Simulation summary

When Ag2CrZr2S6 (P2/c, #13) is calculated with r2SCAN, the mean atomic volume is 20.2 Å³/atom.
When silicon dioxide (SiO2) (I-42d, #122) (at 300 K) is calculated with r2SCAN, the isochoric heat capacity per unit volume is 1.64 MJ/(m³ K).
When the 189Os Mössbauer effect in OsOCl2 (Immm, #71) is calculated with r²SCAN+rVV10, the osmium isomer shift δ_IS (rel. to Ir-189 source) is 0.82 mm/s.
We ran r2SCAN on HfZr2CoRh2Al3 (Amm2, #38) and found that its modulus of rigidity is 54.7 GPa, its Young's modulus E is 147 GPa, its lateral contraction ratio ν is 0.34, its mass per unit volume is 7.89 g cm⁻³, its inverse volume compressibility is 157 GPa and its universal anisotropy factor A_U is 1.7.
We ran r²SCAN+rVV10 shifted to the HSE06 gap on Sr6PN2Cl3 (C2/m, #12) and found that its theoretical energy difference ΔE (absorption onset minus band gap) is 0.12 eV, its direct absorption edge (α = 10 μm⁻¹) is 3.14 eV, its 589 nm absorption coefficient due to k-conserving transitions is 0.00 per μm and its ideal PCE at 0.5 μm absorber thickness (direct transitions only) is 8.9 %.
We ran r2SCAN on Ti6C4P (Cmcm, #63) and found that its P-site V_zz is -2.38 ×10²¹ V/m² and its EFG asymmetry parameter η at the P site is 0.83.
When Bi2NpMoO8 (C2/m, #12) is calculated with r²SCAN+U, the mean atomic volume is 14.9 Å³/atom.
When ZnMn2SnO6 (R3, #146) is calculated with HSE06 (remark: doubtful), the theoretical largest gap near E_F is 1.181 eV.